Simulation summary

With HSE06, we obtain for Sn3GeO8 (P3_221, No. 154) a calculated band gap of 3.99 eV.
With HSE06+D3, we obtain for ZrS3 (P21/m) (+1% uniaxial strain along [100]) a lowest optical phonon at the zone centre (negative if imaginary) of 77.51 cm⁻¹.
Calculations on Pt15ZnSn4 (P4/mmm, No. 123) with r2SCAN yield a mean Bader basin volume (Pt) of 17.1 Å³, a mean Bader basin volume (Zn) of 9.9 Å³ and a mean Bader basin volume (Sn) of 13.4 Å³.
Calculations on cubic diindium trioxide with revPBE yield a static dielectric constant of 12.5.
With HSE06, we obtain for titanium diphosphate (P2_1/c, No. 14) a calculated least direct gap of 4.64 eV and a calculated band gap with spin-orbit coupling of 4.63 eV.
With r2SCAN, we obtain for a dilute Cu impurity in Nb4WCN4 (Amm2, No. 38) a heat of solution of Cu of 2.29 eV, a heat of solution of Cu at saturation of 2.29 eV, a change of volume by one atom of Cu of -2.2 Å³ and an excess of the heat at saturation over that from the element of 0.00 eV.
With r2SCAN+rVV10, we obtain for C26H24Cl2CoN4O8 (P-1) an electron effective mass of 9.40 electron masses.
With r2SCAN+rVV10 shifted to the HSE06 gap, we obtain for C14H16N14Zn (C2/m) a refractive index at 589 nm (along b) of 1.67, a refractive index at 589 nm (at 5° from c) of 1.71 and a refractive index at 589 nm (nearly perpendicular to the bc plane) of 1.83.
With r2SCAN, we obtain for Ga2Al2PSb3 (R3m, No. 160) a volume of 27.0 Å³ per atom.
Calculations on AuIrS2 (R-3m, No. 166) (temperature: 300 K) with r2SCAN yield a frequency below which heat is carried in 100 nm grains (50%) of 93 cm-1 and a frequency below which heat is carried in 100 nm grains (90%) of 160 cm-1.
Calculations on Ta4Mn (I4/m, No. 87) with LDA yield a density of states within about 0.2 eV of the Fermi level of 0.848 states/eV per atom.
Calculations on W3MoS4Te4 (P3m1, No. 156) (-1% (0001) biaxial strain) with r2SCAN+D3(BJ) yield an energy relative to the unstrained cell of 3.046 meV/atom and a mean in-plane stress, positive in tension of -2.297 GPa.
Calculations on CuAl3As2Te2 (P-4m2) with SevenNet-l3i5 (machine-learned potential) yield a lowest optical phonon at the zone centre (negative if imaginary) of 52.50 cm⁻¹.
With r2SCAN, we obtain for Zr3RhPd2Zn3 (P-62m, No. 189) an absorption of a small sphere in water (400 to 700 nm) of 13 μm²/μm³ and an absorption of a small sphere in water (700 to 1350 nm) of 6.6 μm²/μm³.
Calculations on Mn3FeN3 (P63/mmc) with HSE06 yield a calculated band gap of 0.00 eV.
Calculations on Pt8Ge (I4/mmm, No. 139) with r2SCAN yield a field gradient Vzz (Ge) of 0.47 ×10²¹ V/m², a field gradient's asymmetry (Ge) of 0.00, a quadrupole coupling size (Ge) of 2.24 MHz and a highest NQR line (Ge) of 0.374 MHz.
Calculations on ScGe2SbTe6 (R3, No. 146) (temperature: 600, bands: hse06, carriers: electrons, doping: 19) with r2SCAN's bands fitted to HSE06's (with spin-orbit coupling) yield a band gap of the bands used, in HSE06 with spin-orbit coupling of 1.31 eV.
With BEEF-vdW, we obtain for MnGa2Al6 (P-62c, No. 190) a density of states within about 0.4 eV of the Fermi level of 0.327 states/eV per atom.
With r2SCAN with HSE06 band edges, we obtain for As on Al's site in Ga7AlAs8 (F-43m) (remark: further charges may be stable) a zero phonon line (hole capture at charge 0) of 0.83 eV, a relaxation energy (hole capture at charge 0) of 0.15 eV, a mean phonon energy (hole capture at charge 0) of 23 meV, a lower bound on the Huang Rhys factor (hole capture at charge 0) of 6.4, a classical barrier to nonradiative capture (hole capture at charge 0) of 0.80 eV and an emission peak if radiative (hole capture at charge 0) of 0.69 eV.
Calculations on cadmium on the gallium site (Cd_Ga) (site 1 of 8) in Ga8TeSe4S3 (P3m1, No. 156) (substituted fraction x = 1/24) with r2SCAN+D3(BJ) yield a substitution energy of 0.78 eV.
Calculations on Rb3FeH6 (Fm-3m, No. 225) with PBEsol+SOC yield a magnetic moment of 0.10 μB per atom.
Calculations on Pd14AgAl (Amm2) with r2SCAN yield a magnetisation of 0.16 T and a spin polarisation at Fermi level of -59 %.
With LDA+SOC, we obtain for VRh2Ni (P4/mmm, No. 123) a density of states within about 0.2 eV of the Fermi level of 1.008 states/eV per atom.
Calculations on AgAlGeS4 (I-4, No. 82) with LDA yield a volume of 20.5 Å³ per atom.
With r2SCAN+rVV10, we obtain for P63/m Ti3Se4(10-10) on Cmc21 Si2N2O(110) (remark: this method failed a lab check: work of separation) a work of separation of 1.51 J/m².
Calculations on Sc5Co4Rh (P4/mmm, No. 123) with r2SCAN yield a permittivity at 633 nm (ε1) of 3.2 and a permittivity at 633 nm (ε2) of 16.
With HSE06, we obtain for lithium on the calcium site (Li_Ca) in calcium magnesium silicide (Pnma, No. 62) a transition level above valence band (0/-1) of 0.00 eV and a transition level below conduction band (0/-1) of 0.29 eV.
With HSE06, we obtain for niobium tetratelluride (P4/mcc, No. 124) a calculated band gap of 0.00 eV. When it is measured, the band gap is 0 eV (metallic, no gap).
Calculations on tellurium on the iodine site (Te_I) in DyBi2O4I (P4/mmm, No. 123) with r2SCAN with HSE06 band edges yield a zero phonon line (electron capture at charge 0) of 0.99 eV, a relaxation energy (electron capture at charge 0) of 0.43 eV, a mean phonon energy (electron capture at charge 0) of 25 meV, a lower bound on the Huang Rhys factor (electron capture at charge 0) of 17.0, a classical barrier to nonradiative capture (electron capture at charge 0) of 0.19 eV and an emission peak if radiative (electron capture at charge 0) of 0.56 eV.
With r2SCAN+U on a learned potential's paths, we obtain for Ag migration by the interstitial mechanism in AgV4O10 (P1) (charge: 1, path: the easiest) a migration barrier of 0.39 eV.
With r2SCAN+rVV10, we obtain for Ag2In2Se3S (C2, No. 5) a bulk modulus of 37 GPa.
Calculations on the (10-11) facet of Ba3O2S (P-3m1, No. 164) (outermost layer half a layer of Ba, subsurface O, Ba and S, from the bulk band edges) with r2SCAN yield a surface ionization energy of 3.48 eV.